1. cubic Mn3Co20B6 (space group Fm-3m): r²SCAN constant-pressure heat capacity at room temperature 652 J/(mol K), gravimetric heat capacity (T = 300 K) 0.463 J g⁻¹ K⁻¹, electronic heat capacity 17 J/(mol K)
2. C54 TiSi2 (space group Fddd): r²SCAN constant-pressure heat capacity at room temperature 65.7 J/(mol K), gravimetric heat capacity (T = 300 K) 0.631 J g⁻¹ K⁻¹, electronic heat capacity 0.6 J/(mol K); vs observed: heat capacity 65.5 J/(mol K) (298.15 K)
3. rhombohedral Zr3O (space group R32): r²SCAN constant-pressure heat capacity at room temperature 91.2 J/(mol K), gravimetric heat capacity (T = 300 K) 0.315 J g⁻¹ K⁻¹, electronic heat capacity 1.6 J/(mol K)
4. C11b Zr2Cu: r²SCAN constant-pressure heat capacity at room temperature 74.1 J/(mol K), gravimetric heat capacity (T = 300 K) 0.301 J g⁻¹ K⁻¹, electronic heat capacity 1.2 J/(mol K)
5. YMn2Ge2 (space group I4/mmm): r²SCAN constant-pressure heat capacity at room temperature 121.5 J/(mol K), gravimetric heat capacity (T = 300 K) 0.353 J g⁻¹ K⁻¹, electronic heat capacity 1.5 J/(mol K)
6. Fe2Al3Si (space group Fd-3m): r²SCAN constant-pressure heat capacity at room temperature 134.4 J/(mol K), gravimetric heat capacity (T = 300 K) 0.609 J g⁻¹ K⁻¹, electronic heat capacity 2.4 J/(mol K)
7. cubic Ni2Zn3Ge (space group Fd-3m): r²SCAN constant-pressure heat capacity at room temperature 147.6 J/(mol K), gravimetric heat capacity (T = 300 K) 0.382 J g⁻¹ K⁻¹, electronic heat capacity 1.2 J/(mol K)
8. fcc Ir (space group Fm-3m): r²SCAN constant-pressure heat capacity at room temperature 24.9 J/(mol K), gravimetric heat capacity (T = 300 K) 0.130 J g⁻¹ K⁻¹, electronic heat capacity 0.7 J/(mol K); vs observed: heat capacity 25.2 J/(mol K) (273 to 373 K, mean over 0-100 C)